DFT results

- zinc nitride ZnN₆ (space group C2, #5): PET-MAD-S 1.6 (machine-learned potential) unit cell volume (Z = 4) 402.7 Å³
- zinc gold aluminum selenide Zn₂AuAlSe₄ (space group I-4, #82): r²SCAN volume of the conventional unit cell 375.4 Å³, number of formula units Z 2, volume per atom 23.46 Å³
- double perovskite Cl₆Cs₂NaSc: HSE06+D3 volume of the conventional unit cell (Z = 4) 1116 Å³
- magnesium beryllium tin arsenide MgBeSn₂As₄ (space group I-4, #82): r2SCAN+rVV10 unit cell volume (16 atoms) 392.8 Å³
- Cd₂SeTe₃Zn₂ (space group R3m, #160): DFT-LDA unit cell volume (hexagonal axes) 696.7 Å³, number of formula units Z 3, volume per atom 29.03 Å³
- hexagonal Si₃Ti₅: r2SCAN-L unit-cell volume (Z = 2) 244.8 Å³, volume per atom 15.30 Å³
- lanthanum yttrium arsenide LaYAs₂ (space group P4/mmm, #123): r2SCAN+rVV10 cell volume V 108.2 Å³, number of formula units Z 1, volume per atom 27.06 Å³
- nickel aluminum antimonide Ni₂AlSb (space group Pmm2, #25): PET-OMat-S (machine-learned potential) volume of the conventional unit cell (Z = 1) 59.49 Å³
- La3Os (space group Cmcm): r²SCAN volume of the conventional unit cell 505.3 Å³, number of atoms in the cell 16
- NbW3O8 (space group C222): GGA-PBEsol unit-cell volume 261.6 Å³, number of formula units Z 2, volume per atom 10.90 Å³
- B₁₂Ga₃IK₃S₁₂Sm (space group P6₃22, #182): r²SCAN conventional cell volume 1351 Å³, number of atoms in the cell 64, volume per atom 21.11 Å³
- Pr2Br5 (space group P21/m): r2SCAN+rVV10 unit cell volume (14 atoms) 435.8 Å³
- SiTi (space group I-4m2, #119): GGA-PBEsol volume of the conventional unit cell (4 atoms) 62.49 Å³, volume per atom 15.62 Å³
- copper nickel platinum oxide CuNiPtO₄ (space group Imma, #74): r2SCAN+U unit cell volume (28 atoms) 307.2 Å³
- antifluorite Li₂Te: r²SCAN unit cell volume 278.7 Å³, number of formula units Z 4
- barium titanium selenide BaTiSe₃ (space group Pm-3m, #221): TM cell volume 126.8 Å³, number of atoms in the cell 5
- lanthanum copper aluminum germanide LaCuAl₄Ge₂ (space group R-3m, #166): MACE-MPA-0 (machine-learned potential) unit cell volume (hexagonal axes) 484.3 Å³, number of formula units Z 3, volume per atom 20.18 Å³
- In₂NP (space group P-4m2, #115): GGA-PBE unit cell volume 165.9 Å³, number of formula units Z 2
- Ge₅Sb₂Te₅ (space group P3m1, #156): r2SCAN+D4 cell volume 342.0 Å³, number of atoms in the cell 12
- Ga2InAs2Sb (space group I-4m2): r²SCAN volume of the conventional unit cell (Z = 2) 320.2 Å³
- Ge₅Si₇ (space group P3m1, #156): PET-OMAD-S (machine-learned potential) volume of the unit cell 252.3 Å³, number of formula units Z 1, volume per atom 21.03 Å³
- intermetallic Ru₄IrNi₃ (space group Fmm2, #42): r²SCAN cell volume 405.1 Å³, number of atoms in the cell 32
- RbHg2F5 (space group Cmcm): r²SCAN cell volume V (Z = 4) 613.8 Å³, volume per atom 19.18 Å³
- B2 HfRu (space group Pm-3m, #221): r²SCAN unit cell volume 33.72 Å³, number of formula units Z 1